Computed values

| formula | symmetry | system | theory | remark | result |
|---|---|---|---|---|---|
| cubic K₂LiGaF₆ | Fm3̄m | Li vacancy | r2SCAN with HSE06 band edges | further charges may be stable | ZPL position for electron capture by a center of charge 0 6.59 eV; Franck-Condon shift d_FC for capture of an electron by a center of charge 0 2.61 eV; mean phonon energy ħω for electron capture at q = 0 51 meV; Huang–Rhys factor (lower bound) for electron capture in the 0 charge state 51.2; classical barrier for nonradiative electron capture in the 0 charge state 1.51 eV; emission peak energy for radiative electron capture in charge state 0 3.98 eV |
| monoclinic Ac₃Si₂S₈I | C2/c | S vacancy, frac. coords [0.22, 0.43, 0.41], Wyckoff symbol 8f | r2SCAN+rVV10 with HSE06 band edges | further charges may be stable | ZPL position for electron capture by a center of charge +2 2.29 eV; Franck-Condon shift d_FC for capture of an electron by a center of charge +2 1.36 eV; mean phonon energy ħω for electron capture at q = +2 10 meV; Huang–Rhys factor (lower bound) for electron capture in the +2 charge state 141.7; classical barrier for nonradiative electron capture in the +2 charge state 0.16 eV; emission peak energy for radiative electron capture in charge state +2 0.93 eV |
| spinel zinc thioaluminate | - | substitutional In impurity at the Zn site | r2SCAN with HSE06 band edges | - | ZPL energy for hole capture by the -1 charge state 2.94 eV; lattice relaxation energy for hole capture by the -1 charge state 0.68 eV; mean phonon energy of the q → q + 1 hole-capture transition with q = -1 23 meV; classical barrier for nonradiative hole capture in charge state -1 1.90 eV; PL band maximum ħω_max for radiative capture of a VBM hole in charge state -1 2.27 eV; 300 K emission peak width (FWHM) for capture of a VBM hole by the -1 charge state 0.45 eV |
| orthorhombic ScSbTe₃ | Pnma | antisite Te on the Sb sublattice | r2SCAN+rVV10 with HSE06 band edges | - | ZPL position for electron capture by a center of charge +1 0.62 eV; Franck-Condon shift d_FC for capture of an electron by a center of charge +1 0.32 eV; mean phonon energy ħω for electron capture at q = +1 10 meV; Huang–Rhys factor (lower bound) for electron capture in the +1 charge state 33.2; classical barrier for nonradiative electron capture in the +1 charge state 0.07 eV |
| tetragonal CdZnSe₂ | P4̄m2 | Se self-interstitial | r2SCAN+rVV10 with HSE06 band edges | - | ZPL position for electron capture by a center of charge +1 1.56 eV; Franck-Condon shift d_FC for capture of an electron by a center of charge +1 0.24 eV; mean phonon energy ħω for electron capture at q = +1 23 meV; Huang–Rhys factor (lower bound) for electron capture in the +1 charge state 10.2; classical barrier for nonradiative electron capture in the +1 charge state 1.83 eV; emission peak energy for radiative electron capture in charge state +1 1.32 eV |
| SrAl2O4 | P21 | Ti on Al's site, site 2a at 0.27 0.65 0.2 | r2SCAN with HSE06 band edges | - | ZPL energy for hole capture by the 0 charge state 4.97 eV |
| monoclinic As₂TeSe₂ | C2/m | As vacancy, lattice site 4i, frac. coords [0.12, 0, 0.43] | r2SCAN+rVV10 with HSE06 band edges | The perfect crystal gains by a distortion that a defect or a carrier set off in another calculation, so it is probably unstable at 0 K, and these numbers are for the undistorted form; From another starting structure this defect rearranged the whole cell, so a lower form exists, its energies are upper limits, and its levels may be wrong | ZPL energy for hole capture by the 0 charge state 0.75 eV; lattice relaxation energy for hole capture by the 0 charge state 0.56 eV; mean phonon energy of the q → q + 1 hole-capture transition with q = 0 8 meV; Huang–Rhys factor (lower bound) for hole capture in the 0 charge state 74.1; classical barrier for nonradiative hole capture in charge state 0 0.02 eV |
| monoclinic zirconium titanate | P2/c | O self-interstitial | r2SCAN with HSE06 band edges | further charges may be stable | ZPL energy for hole capture by the -1 charge state 2.68 eV; lattice relaxation energy for hole capture by the -1 charge state 2.13 eV |
| tetragonal AgZnAsO₄ | I4̄ | substitutional Si impurity at the As site | r2SCAN with HSE06 band edges | further charges may be stable | ZPL position for electron capture by a center of charge 0 1.37 eV; Franck-Condon shift d_FC for capture of an electron by a center of charge 0 0.79 eV; mean phonon energy ħω for electron capture at q = 0 56 meV; classical barrier for nonradiative electron capture in the 0 charge state 0.10 eV; emission peak energy for radiative electron capture in charge state 0 0.58 eV; PL FWHM (300 K, electron capture, initial charge 0) 0.56 eV |
| monoclinic YScO₂Se | P2₁/m | Y vacancy | r2SCAN with HSE06 band edges | further charges may be stable | ZPL position for electron capture by a center of charge -2 2.31 eV; Franck-Condon shift d_FC for capture of an electron by a center of charge -2 0.70 eV; mean phonon energy ħω for electron capture at q = -2 28 meV; Huang–Rhys factor (lower bound) for electron capture in the -2 charge state 24.8; classical barrier for nonradiative electron capture in the -2 charge state 0.94 eV; emission peak energy for radiative electron capture in charge state -2 1.62 eV |
| orthorhombic Pb₃ZrTi₂O₉ | Pmm2 | substitutional Eu impurity at the Pb site, site at 0 0 0, multiplicity 1, Wyckoff letter a | r2SCAN with HSE06 band edges | - | ZPL energy for hole capture by the 0 charge state 1.72 eV; lattice relaxation energy for hole capture by the 0 charge state 0.57 eV; classical barrier for nonradiative hole capture in charge state 0 0.57 eV; PL band maximum ħω_max for radiative capture of a VBM hole in charge state 0 1.14 eV |
| 3C-SiC | F-43m | W on C's site | r2SCAN with HSE06 band edges | further charges may be stable | ZPL energy for hole capture by the +1 charge state 1.23 eV; lattice relaxation energy for hole capture by the +1 charge state 0.34 eV; mean phonon energy of the q → q + 1 hole-capture transition with q = +1 65 meV; classical barrier for nonradiative hole capture in charge state +1 0.58 eV; PL band maximum ħω_max for radiative capture of a VBM hole in charge state +1 0.89 eV; 300 K emission peak width (FWHM) for capture of a VBM hole by the +1 charge state 0.38 eV |
| monoclinic Ba₅SrO₆ | C2/m | substitutional K impurity at the Ba site, 4g site at (0, 0.34, 0) | r2SCAN with HSE06 band edges | further charges may be stable | ZPL position for electron capture by a center of charge 0 2.99 eV; Franck-Condon shift d_FC for capture of an electron by a center of charge 0 0.66 eV; mean phonon energy ħω for electron capture at q = 0 34 meV; Huang–Rhys factor (lower bound) for electron capture in the 0 charge state 19.2; classical barrier for nonradiative electron capture in the 0 charge state 2.04 eV; emission peak energy for radiative electron capture in charge state 0 2.32 eV |
| α-GaPO4 | P3121 | Zn on Ga's site | r2SCAN with HSE06 band edges | further charges may be stable | ZPL position for electron capture by a center of charge 0 4.41 eV; Franck-Condon shift d_FC for capture of an electron by a center of charge 0 1.43 eV; mean phonon energy ħω for electron capture at q = 0 85 meV; Huang–Rhys factor (lower bound) for electron capture in the 0 charge state 16.8; classical barrier for nonradiative electron capture in the 0 charge state 1.55 eV; emission peak energy for radiative electron capture in charge state 0 2.98 eV |
| tetragonal Ag₂GaBO₄ | I4̄ | substitutional Co impurity at the Ga site | r2SCAN with HSE06 band edges | further charges may be stable | ZPL position for electron capture by a center of charge +1 1.13 eV; Franck-Condon shift d_FC for capture of an electron by a center of charge +1 0.39 eV; mean phonon energy ħω for electron capture at q = +1 86 meV; Huang–Rhys factor (lower bound) for electron capture in the +1 charge state 4.5; classical barrier for nonradiative electron capture in the +1 charge state 0.36 eV; emission peak energy for radiative electron capture in charge state +1 0.75 eV |
| triclinic SrSb₂F₁₂ | P1̄ | substitutional O impurity at the F site, lattice site 2i, frac. coords [0.44, 0.79, 0.09] | r2SCAN+rVV10 with HSE06 band edges | - | ZPL energy for hole capture by the -1 charge state 4.17 eV; lattice relaxation energy for hole capture by the -1 charge state 1.80 eV; mean phonon energy of the q → q + 1 hole-capture transition with q = -1 43 meV; Huang–Rhys factor (lower bound) for hole capture in the -1 charge state 41.7; classical barrier for nonradiative hole capture in charge state -1 0.78 eV; PL band maximum ħω_max for radiative capture of a VBM hole in charge state -1 2.36 eV |
| tetragonal zinc cyanamide | I4̄2d | substitutional S impurity at the N site | r2SCAN with HSE06 band edges | further charges may be stable | ZPL energy for hole capture by the -1 charge state 2.69 eV |
| tetragonal CaZrV₂O₈ | I4̄m2 | substitutional Ho impurity at the Ca site | r2SCAN with HSE06 band edges | further charges may be stable | ZPL energy for hole capture by the 0 charge state 3.51 eV; lattice relaxation energy for hole capture by the 0 charge state 0.99 eV; mean phonon energy of the q → q + 1 hole-capture transition with q = 0 88 meV; Huang–Rhys factor (lower bound) for hole capture in the 0 charge state 11.3; classical barrier for nonradiative hole capture in charge state 0 1.60 eV; PL band maximum ħω_max for radiative capture of a VBM hole in charge state 0 2.52 eV |
| tetragonal LaOF | P4/nmm | Hf on La's site | r2SCAN with HSE06 band edges | - | ZPL energy for hole capture by the 0 charge state 4.74 eV; lattice relaxation energy for hole capture by the 0 charge state 2.03 eV; mean phonon energy of the q → q + 1 hole-capture transition with q = 0 35 meV; Huang–Rhys factor (lower bound) for hole capture in the 0 charge state 58.0; classical barrier for nonradiative hole capture in charge state 0 0.91 eV; PL band maximum ħω_max for radiative capture of a VBM hole in charge state 0 2.71 eV |
| orthorhombic ZWP | - | substitutional Cl impurity at the O site, 8d site (0.15, 0.04, 0.93) | r2SCAN with HSE06 band edges | - | ZPL energy for hole capture by the 0 charge state 3.75 eV; lattice relaxation energy for hole capture by the 0 charge state 1.24 eV; mean phonon energy of the q → q + 1 hole-capture transition with q = 0 90 meV; Huang–Rhys factor (lower bound) for hole capture in the 0 charge state 13.8; classical barrier for nonradiative hole capture in charge state 0 1.27 eV; PL band maximum ħω_max for radiative capture of a VBM hole in charge state 0 2.51 eV |
| Be2TeSe | I-42d | Li on Be's site | r2SCAN with HSE06 band edges | further charges may be stable | ZPL position for electron capture by a center of charge 0 2.46 eV |
| Ca₃In₂Si₃O₁₂ garnet | - | antisite Ca on the In sublattice | r2SCAN with HSE06 band edges | - | ZPL position for electron capture by a center of charge 0 4.19 eV; Franck-Condon shift d_FC for capture of an electron by a center of charge 0 1.36 eV; mean phonon energy ħω for electron capture at q = 0 66 meV; Huang–Rhys factor (lower bound) for electron capture in the 0 charge state 20.5; classical barrier for nonradiative electron capture in the 0 charge state 1.48 eV; emission peak energy for radiative electron capture in charge state 0 2.84 eV |
| orthorhombic Hg₂GeO₄ | Fddd | Hg self-interstitial | r2SCAN+rVV10 with HSE06 band edges | further charges may be stable | ZPL energy for hole capture by the 0 charge state 1.91 eV; lattice relaxation energy for hole capture by the 0 charge state 0.49 eV; mean phonon energy of the q → q + 1 hole-capture transition with q = 0 45 meV; Huang–Rhys factor (lower bound) for hole capture in the 0 charge state 10.8; classical barrier for nonradiative hole capture in charge state 0 1.04 eV; PL band maximum ħω_max for radiative capture of a VBM hole in charge state 0 1.42 eV |
| HZO | P2₁ | substitutional Y impurity at the Hf site | r2SCAN with HSE06 band edges | - | ZPL position for electron capture by a center of charge 0 4.88 eV; mean phonon energy ħω for electron capture at q = 0 52 meV; Huang–Rhys factor (lower bound) for electron capture in the 0 charge state 21.5; classical barrier for nonradiative electron capture in the 0 charge state 3.15 eV; emission peak energy for radiative electron capture in charge state 0 3.76 eV |
| monoclinic GeSiS₃ | P2₁/c | Si vacancy | r2SCAN+rVV10 with HSE06 band edges | further charges may be stable | ZPL position for electron capture by a center of charge -1 1.86 eV; Franck-Condon shift d_FC for capture of an electron by a center of charge -1 0.56 eV; mean phonon energy ħω for electron capture at q = -1 37 meV; Huang–Rhys factor (lower bound) for electron capture in the -1 charge state 15.1; classical barrier for nonradiative electron capture in the -1 charge state 0.75 eV; emission peak energy for radiative electron capture in charge state -1 1.30 eV |
| orthorhombic Ca₂VO₄Cl | Pbcm | H at an interstitial site | r2SCAN with HSE06 band edges | - | ZPL energy for hole capture by the 0 charge state 3.42 eV; lattice relaxation energy for hole capture by the 0 charge state 1.19 eV; mean phonon energy of the q → q + 1 hole-capture transition with q = 0 75 meV; Huang–Rhys factor (lower bound) for hole capture in the 0 charge state 15.9; classical barrier for nonradiative hole capture in charge state 0 1.04 eV; PL band maximum ħω_max for radiative capture of a VBM hole in charge state 0 2.23 eV |
| SrY2O4 | Pnma | N on O's site, site 4c at 0.29 0.25 0.82 | DFT-HSE06 | further charges may be stable | ZPL position for electron capture by a center of charge 0 3.22 eV; Franck-Condon shift d_FC for capture of an electron by a center of charge 0 1.00 eV; mean phonon energy ħω for electron capture at q = 0 52 meV; Huang–Rhys factor (lower bound) for electron capture in the 0 charge state 19.4; classical barrier for nonradiative electron capture in the 0 charge state 1.22 eV; emission peak energy for radiative electron capture in charge state 0 2.22 eV |
| rhombohedral Sr₂O(CN₂) | R3̄m | O vacancy | r2SCAN with HSE06 band edges | further charges may be stable | ZPL position for electron capture by a center of charge +2 3.20 eV; Franck-Condon shift d_FC for capture of an electron by a center of charge +2 1.03 eV; mean phonon energy ħω for electron capture at q = +2 39 meV; Huang–Rhys factor (lower bound) for electron capture in the +2 charge state 26.2; classical barrier for nonradiative electron capture in the +2 charge state 1.14 eV; emission peak energy for radiative electron capture in charge state +2 2.17 eV |
| Ca3Cu2Zn2As4 | P-3m1 | V on Zn's site | r2SCAN with HSE06 band edges | - | ZPL energy for hole capture by the -1 charge state 0.47 eV; lattice relaxation energy for hole capture by the -1 charge state 0.21 eV; mean phonon energy of the q → q + 1 hole-capture transition with q = -1 24 meV; Huang–Rhys factor (lower bound) for hole capture in the -1 charge state 8.6; classical barrier for nonradiative hole capture in charge state -1 0.08 eV; PL band maximum ħω_max for radiative capture of a VBM hole in charge state -1 0.26 eV |
| rooseveltite (bismuth arsenate) | - | H at an interstitial site | r2SCAN with HSE06 band edges | - | ZPL energy for hole capture by the -1 charge state 3.34 eV; lattice relaxation energy for hole capture by the -1 charge state 2.78 eV |
| orthorhombic Al₄SnO₇ | Pmn2₁ | substitutional Cl impurity at the O site, Wyckoff site 4b, x = 0.15, y = 0.2, z = 0.66 | r2SCAN with HSE06 band edges | further charges may be stable | ZPL energy for hole capture by the 0 charge state 3.77 eV; lattice relaxation energy for hole capture by the 0 charge state 1.50 eV; mean phonon energy of the q → q + 1 hole-capture transition with q = 0 49 meV; Huang–Rhys factor (lower bound) for hole capture in the 0 charge state 30.7; classical barrier for nonradiative hole capture in charge state 0 0.86 eV; PL band maximum ħω_max for radiative capture of a VBM hole in charge state 0 2.27 eV |
| magnesium scandium selenide spinel | - | substitutional Zn impurity at the Sc site | r2SCAN with HSE06 band edges | further charges may be stable | ZPL position for electron capture by a center of charge 0 1.64 eV; Franck-Condon shift d_FC for capture of an electron by a center of charge 0 0.48 eV; mean phonon energy ħω for electron capture at q = 0 24 meV; Huang–Rhys factor (lower bound) for electron capture in the 0 charge state 20.0; classical barrier for nonradiative electron capture in the 0 charge state 0.71 eV; emission peak energy for radiative electron capture in charge state 0 1.16 eV |